Simulation summary

Ta4NbB6 (Cmmm, no. 65) | DFT (r2SCAN) | energy above hull (E_hull) 0.0 meV/atom | crystal binding energy relative to isolated atoms 7.71 eV per atom | electronic DOS g(EF) 0.23 per eV per atom | Sommerfeld constant without mass enhancement 6.1 mJ/(mol K²) | ρ 12.47 g cm⁻³ | formation energy with SOC -0.861 eV per atom
Mg8AgZn2 (C2/m, no. 12) | DFT (r2SCAN) | energy above hull (E_hull) 34 meV/atom | crystal binding energy relative to isolated atoms 1.83 eV per atom | electronic DOS g(EF) 0.30 per eV per atom | Sommerfeld constant without mass enhancement 7.8 mJ/(mol K²) | ρ 3.28 g cm⁻³
Mg2Pd3In5 (Cmc21, no. 36) | DFT (r2SCAN) | energy above hull (E_hull) 64 meV/atom | crystal binding energy relative to isolated atoms 3.20 eV per atom | electronic DOS g(EF) 0.36 per eV per atom | Sommerfeld constant without mass enhancement 8.4 mJ/(mol K²) | ρ 7.70 g cm⁻³
Ti3Rh2Pt2 (C2/m, no. 12) | DFT (r2SCAN) | energy above hull (E_hull) 34 meV/atom | crystal binding energy relative to isolated atoms 6.08 eV per atom | electronic DOS g(EF) 0.72 per eV per atom | Sommerfeld constant without mass enhancement 11.97 mJ/(mol K²) | ρ 11.66 g cm⁻³ | formation energy with SOC -0.890 eV per atom
HfTa2Ru3 (P4/mmm, no. 123) | DFT (r2SCAN) | energy above hull (E_hull) 67 meV/atom | crystal binding energy relative to isolated atoms 7.37 eV per atom | electronic DOS g(EF) 0.81 per eV per atom | Sommerfeld constant without mass enhancement 11.46 mJ/(mol K²) | ρ 14.49 g cm⁻³ | formation energy with SOC -0.518 eV per atom
Mg2Ni5AlB2 (P4/mbm, no. 127) | DFT (r2SCAN) | energy above hull (E_hull) 9 meV/atom | crystal binding energy relative to isolated atoms 4.66 eV per atom | electronic DOS g(EF) 0.52 per eV per atom | Sommerfeld constant without mass enhancement 12.2 mJ/(mol K²) | ρ 5.94 g cm⁻³
NdOs4P12 skutterudite | DFT (r2SCAN) (remark: 4f levels left out) | energy above hull (E_hull) 15 meV/atom | electronic DOS g(EF) 0.28 per eV per atom | Sommerfeld constant without mass enhancement 11.1 mJ/(mol K²) | ρ 7.98 g cm⁻³ | formation energy with SOC -0.674 eV per atom
Cr4Rh4Ir5 (I4/m) | DFT (r2SCAN) | energy above hull (E_hull) 20 meV/atom | crystal binding energy relative to isolated atoms 5.68 eV per atom | electronic DOS g(EF) 0.71 per eV per atom | Sommerfeld constant without mass enhancement 21.8 mJ/(mol K²) | ρ 14.74 g cm⁻³ | formation energy with SOC -0.192 eV per atom
Fe2RuGa (F-43m, no. 216) | DFT (r2SCAN) | energy above hull (E_hull) 43 meV/atom | crystal binding energy relative to isolated atoms 4.76 eV per atom | electronic DOS g(EF) 0.57 per eV per atom | Sommerfeld constant without mass enhancement 5.40 mJ/(mol K²) | ρ 9.17 g cm⁻³
Co2InGa (P4/mmm) | DFT (r2SCAN) | energy above hull (E_hull) 121 meV/atom | crystal binding energy relative to isolated atoms 3.65 eV per atom | electronic DOS g(EF) 0.43 per eV per atom | Sommerfeld constant without mass enhancement 4.04 mJ/(mol K²) | ρ 9.29 g cm⁻³
Ta4Ni3S16 (C2/m, no. 12) | r2SCAN+rVV10 | energy above hull (E_hull) 61 meV/atom | crystal binding energy relative to isolated atoms 5.01 eV per atom | electronic DOS g(EF) 0.17 per eV per atom | Sommerfeld constant without mass enhancement 9.2 mJ/(mol K²) | ρ 5.46 g cm⁻³ | formation energy with SOC -0.777 eV per atom
PdPt3Sb8 (R-3, no. 148) | DFT (r2SCAN) | energy above hull (E_hull) 1 meV/atom | crystal binding energy relative to isolated atoms 3.94 eV per atom | electronic DOS g(EF) 0.13 per eV per atom | Sommerfeld constant without mass enhancement 3.8 mJ/(mol K²) | ρ 10.03 g cm⁻³ | formation energy with SOC -0.471 eV per atom
Rb4CuSb2Cl12 (C2/m, no. 12) | r2SCAN+U+rVV10 | energy above hull (E_hull) 0.0 meV/atom | electronic DOS g(EF) 0.11 per eV per atom | Sommerfeld constant without mass enhancement 5.1 mJ/(mol K²) | ρ 3.36 g cm⁻³ | formation energy with SOC -1.534 eV per atom
Ta5Ga (Cmmm) | DFT (r2SCAN) | energy above hull (E_hull) 74 meV/atom | crystal binding energy relative to isolated atoms 7.19 eV per atom | electronic DOS g(EF) 0.92 per eV per atom | Sommerfeld constant without mass enhancement 13.08 mJ/(mol K²) | ρ 15.42 g cm⁻³ | formation energy with SOC -0.087 eV per atom
HfZr2Ni3PdAs4 (Pm, no. 6) | DFT (r2SCAN) | energy above hull (E_hull) 38 meV/atom | crystal binding energy relative to isolated atoms 5.14 eV per atom | electronic DOS g(EF) 0.15 per eV per atom | Sommerfeld constant without mass enhancement 3.8 mJ/(mol K²) | ρ 8.63 g cm⁻³ | formation energy with SOC -0.844 eV per atom
Y2MgAu2 (P4/mbm, no. 127) | DFT (r2SCAN) | energy above hull (E_hull) 18 meV/atom | crystal binding energy relative to isolated atoms 4.17 eV per atom | electronic DOS g(EF) 0.95 per eV per atom | Sommerfeld constant without mass enhancement 11.15 mJ/(mol K²) | ρ 8.37 g cm⁻³ | formation energy with SOC -0.843 eV per atom